crystal & space group & theory & remark & result \\
\hline
Ca2AgZn & P21/m & DFT (r2SCAN) & - & maximum ρλ over the transport axes 19.6 ×10⁻¹⁶ Ω m² \\
CMoTa & P3̄m1 & DFT (r2SCAN) & - & net spin moment 0.00 μ_B/atom \\
P₄Pa₃ & I4̄3d & DFT (r2SCAN) & - & N(EF) with SOC 1.42 per eV per atom \\
WSi₂(110) [I4/mmm] on top of La₂O₂Te(103) [I4/mmm], lattice match 4 & - & r2SCAN+rVV10 with HSE06 band edges & this method failed a lab check: a barrier's change between two metals on one substrate & n-type SBH 1.28 eV; p-type SBH 1.34 eV \\
NSiTi₂ & P6₃/mmc & DFT-PBEsol & - & N(E) within ~0.4 eV of EF 0.425 states/eV per atom \\
F₄H₇N₂Sc & C2 & r2SCAN+SOC & - & r2SCAN-calculated gap including spin-orbit effects 6.14 eV \\
CGe₅Si₂ & P3m1 & DFT-PBEsol & without LO-TO splitting & highest optical phonon frequency at Γ 729 1/cm \\
LaMnO₆Sb & P312 & hybrid DFT (HSE06) & - & calculated smallest valence-to-conduction band separation at the same k-point 4.35 eV; calculated band gap with SOC 4.26 eV \\
CaCdSi & P6₃/mmc & DFT (LDA) & - & frequency of the lowest Γ-point optical mode (negative values denote imaginary frequencies) -122.0 1/cm \\
CrGeO₆Sn & P4₂nm & r2SCAN+U & - & net spin moment 0.22 μ_B/atom \\
Al₃WZr₂ & R3̄m & DFT (r2SCAN) & - & Re εr at 633 nm wavelength 0.15; imaginary permittivity ε″ at 633 nm 19 \\
Ga₅MgRh₆ & Immm & DFT (r2SCAN) & - & partial DOS of Rh 4d states at EF per eV and Rh atom 0.19; partial DOS of Ga 4s states at EF per eV and Ga atom 0.010; partial DOS of Ga 4p states at EF per eV and Ga atom 0.089 \\
C20H20Br2CuN4O4 & P-1 & r2SCAN+rVV10 & - & net spin moment 0.00 μ_B/atom \\
Ba₂Mg₃Zn₆ & Cmmm & DFT (r2SCAN) & - & L* 84; CIELAB a* (+ red, − green) 0.00; b* (CIELAB color) 3; CIE 1976 a,b chroma 3 \\
Er₃Ga₈Ir₃ & Immm & DFT (r2SCAN) & - & cell volume per atom 17.6 Å³ per atom \\
Y3InO & I4/mmm & DFT (r2SCAN) & - & maximum ρλ over the transport axes 46.4 ×10⁻¹⁶ Ω m²; current spin polarization 9 % \\